r2SCAN and HSE06 gives Ba2NbF8 (Cm) (remark: signs depend on the cell's orientation) a d31 of 1.2 pC/N, a d32 of 3.2 pC/N, a d33 of -3.1 pC/N and a d35 of 1.1 pC/N. r²SCAN predicts that lithium peroxide (P-62m, No. 189) (remark: signs depend on the cell's orientation) has a d11 of -1.7 pC/N. r²SCAN gives Ba2F6OSn (Cc, No. 9) (remark: signs depend on the cell's orientation) a d31 of -1.0 pC/N, a d32 of -1.2 pC/N, a d33 of 0.6 pC/N and a d35 of -2.8 pC/N.